Computed values

1. Ca2PtIn (space group #123): r²SCAN imaginary part of the interband dielectric function at 3 eV 4.7, imaginary part of the interband dielectric function at 5 eV 3.7
2. L10 PdZn (space group #123): r²SCAN imaginary part of the interband dielectric function at 3 eV 8.1, imaginary part of the interband dielectric function at 5 eV 7.1
3. Ag2Zn5 (space group #166): r²SCAN imaginary part of the interband dielectric function at 0.5 eV 15, imaginary part of the interband dielectric function at 0.75 eV 20, imaginary part of the interband dielectric function at 1 eV 28, imaginary part of the interband dielectric function at 1.25 eV 38, imaginary part of the interband dielectric function at 1.5 eV 36, imaginary part of the interband dielectric function at 2 eV 22
4. Hf2Au6In (space group #12): r²SCAN imaginary part of the interband dielectric function at 3 eV 16, imaginary part of the interband dielectric function at 5 eV 9.6